First-principles data

BiGeSbO6 in P312 was studied in r2SCAN, where its powder SHG coefficient equals 0.48 pm/V, its d_max for E(2ω) ∥ E(ω) equals 0.69 pm/V and its Miller coefficient equals 0.010 pm/V.

Within r2SCAN, Na3VO3S in R3c is found to have a powder SHG coefficient of 3.98 pm/V, a d_max for E(2ω) ∥ E(ω) of 5.59 pm/V and a Miller coefficient of 0.413 pm/V.

BaSrCu2S2F2 in P4mm was studied in r2SCAN, where its powder SHG coefficient equals 5.23 pm/V, its d_max for E(2ω) ∥ E(ω) equals 6.16 pm/V and its Miller coefficient equals 0.081 pm/V.

niocalite (Ca7NbSi4O17F) was studied in r2SCAN, where its powder SHG coefficient equals 0.20 pm/V, its d_max for E(2ω) ∥ E(ω) equals 0.28 pm/V and its Miller coefficient equals 0.026 pm/V.